{"compound": "ScNi₃Zn₂", "space_group": "P6/mmm", "method": "r²SCAN", "E above hull [meV atom⁻¹]": 83, "cohesive energy per atom [eV per atom]": 3.79, "density of states at the Fermi energy [per eV per atom]": 0.58, "Sommerfeld constant without mass enhancement [mJ/(mol K²)]": 8.22, "ρ_calc [g/cm3]": 7.16}
{"compound": "HgIn4As4Se", "space_group": "R3m", "method": "r²SCAN+rVV10", "E above hull [meV atom⁻¹]": 10, "cohesive energy per atom [eV per atom]": 2.97, "density of states at the Fermi energy [per eV per atom]": 0.001, "Sommerfeld constant without mass enhancement [mJ/(mol K²)]": 0.03, "ρ_calc [g/cm3]": 6.09, "formation energy E_f calculated with spin–orbit coupling (SOC) [eV per atom]": -0.348}
{"compound": "LaPdCuZn", "space_group": "R3m", "method": "r²SCAN", "E above hull [meV atom⁻¹]": 44, "cohesive energy per atom [eV per atom]": 3.85, "density of states at the Fermi energy [per eV per atom]": 0.56, "Sommerfeld constant without mass enhancement [mJ/(mol K²)]": 5.32, "ρ_calc [g/cm3]": 7.75}
{"compound": "CaMgAg2Al2", "space_group": "P-3m1", "method": "r²SCAN", "E above hull [meV atom⁻¹]": 69, "cohesive energy per atom [eV per atom]": 3.01, "density of states at the Fermi energy [per eV per atom]": 0.38, "Sommerfeld constant without mass enhancement [mJ/(mol K²)]": 5.34, "ρ_calc [g/cm3]": 4.42}